| compound | space group | case | theory | remark | result | lab value |
|---|---|---|---|---|---|---|
| monoclinic ordered Mn2Se2.5S0.5 | C2/m | - | HSE06 | - | calculated VBM–CBM gap 0.0 eV | - |
| Ba4BiTe3 | Pm-3m | - | r²SCAN+rVV10 | - | unsigned on-site spin magnetic moment (Bi, w/ SOC) 0.16 μ_B; net spin moment with SOC 0.37 μB per formula unit | - |
| orthorhombic CuInZrSeS2 | Cmcm | - | r²SCAN | - | electron polaron coupling constant α 1.82; polaron binding energy E_pol (electron) 39 meV; electron polaron effective mass 1.1 m_e; effective LO phonon energy ħω_LO 22 meV | - |
| monoclinic Ca2MgWO6 (calcium magnesium tungstate) | P21/c | interstitial H atom (H_i) | HSE06 | further charges may be stable | (+/0) defect level above the top of the valence band 4.22 eV; (+/0) defect level below the bottom of the conduction band 0.63 eV; (0/-) defect level above the top of the valence band 4.84 eV; (0/-) defect level below the bottom of the conduction band 0.01 eV | - |
| cubic IrF3 (iridium trifluoride) | Fd-3m | - | r²SCAN | - | mean Bader basin volume V_Bader of Ir 14.2 Å3; mean Bader basin volume V_Bader of F 13.3 Å3 | - |
| C3H12Ag2Br2N6S3 | P2/c | - | HSE06 | - | calculated minimum direct band gap 3.98 eV; calculated band gap with SOC 3.96 eV | - |
| rhombohedral Ta3NbMoS10 | R3m | - | r²SCAN+rVV10 | - | mean atomic volume 19 Å³/atom | - |
| trigonal RuNi3Cu2 (11-20) surface | P3m1 | 3.8 Å film | HSE06 | doubtful | work function 4.2 eV | - |
| hexagonal Y3Mg3Cu2Ag | P-62m | - | r²SCAN | - | reflectance at 450 nm 54 %; reflectance at 550 nm 68 %; reflectance at 633 nm 66 %; reflectance at 650 nm 66 % | - |
| tetragonal YCu4P2 | P42/mnm | - | r²SCAN | - | bare conduction-electron plasma energy Ep 4.24 eV; minimum unscreened plasma energy over polarizations 3.98 eV; ħω of the lowest plasmon 17.00 eV; solar absorptance αs (opaque) 51 %; daylight transmission at 10 nm thickness 28 %; energy width ΔE of the hyperbolic window 0.00 eV | - |
| Sr3(SeO3)2I2 | C2 | - | r²SCAN | - | E_hull 0.0 meV atom⁻¹; E_coh 4.37 eV atom⁻¹; mass per unit volume 4.57 g/cm³; formation energy E_f calculated with spin–orbit coupling (SOC) -2.055 eV atom⁻¹ | - |
| tetragonal BiOF(001) grown on pyrochlore Ca2Ta2O7(100) | - | - | r²SCAN+rVV10 | - | minimum interfacial distance 2.07 Å | - |
| tetragonal Mg12CuIn3 | P4/mmm | - | r²SCAN | - | energy width ΔE of the hyperbolic window 0.00 eV; absorptive part ε2 of the interband dielectric function averaged from 800 to 2500 nm 61 | - |
| rutile RuO2(100) grown on cubic SiGe(110) | - | - | r²SCAN+rVV10 | this method failed a lab check: work of separation | work of separation W_sep 2.63 J/m² | - |
| CoCuO3 | C2/m | - | CHGNet 0.3.0 (machine-learned potential) | - | lowest optical phonon frequency at Γ (imaginary shown as negative) 55.36 cm^-1 | - |
| tetragonal NbMn3Pt12 | P4/mmm | - | r²SCAN | metallic, and in good metals electrons carry most of the heat | bulk modulus divided by modulus of rigidity 2.50; longitudinal sound velocity 4.50 km s⁻¹; transverse elastic wave velocity vt 2.30 km s⁻¹; average elastic wave velocity vm 2.57 km s⁻¹; TD 310 K; κ_min 0.83 W/(m K) | - |
| HfTaSi | Pnma | - | r²SCAN+rVV10 | - | mean atomic volume 17 Å³/atom | - |
| orthorhombic Ti3CS | Cmcm | - | r²SCAN | - | main component Vzz of the EFG tensor at C -0.61 ×10²¹ V/m²; electric field gradient asymmetry η at the carbon nucleus 0.20; main component Vzz of the EFG tensor at S 3.82 ×10²¹ V/m²; electric field gradient asymmetry η at the sulfur nucleus 0.66; size of the S NMR quadrupolar coupling CQ 6.42 MHz; maximum sulfur nuclear quadrupole resonance (NQR) frequency 3.44 MHz | - |
| NaCl-type magnesium telluride | - | - | HSE06 | - | static dielectric constant 24 | MgTe (β, wurtzite, P63mc): static permittivity 6.1 |
| monoclinic Y4AgTe2Se | P2/m | - | r²SCAN+rVV10 | - | formation energy per atom -1.4 eV atom⁻¹ | - |
| trigonal ordered Mg0.5Zn0.5O | P3m1 | +3% uniaxial strain along [11-20], other dimensions held | r²SCAN | - | E_strained − E_unstrained 6.869 meV atom⁻¹; uniaxial stress (tension positive) 6.178 GPa | - |
| Sn3SiGe4 | R3m | - | r²SCAN-L | - | mean atomic volume 27 Å³/atom | - |
| triclinic Sr6Cr2RuO12 | P-1 | - | HSE06 | - | calculated VBM–CBM gap 0.7 eV | - |
| amorphous B0.5Ga0.5O1.29N0.14 on InGaP2 | - | - | r²SCAN | a learned potential made the glass; this method failed its lab check | density of the dielectric 3.235 g/cm³; electronic dielectric constant of the gate insulator 2.683 | - |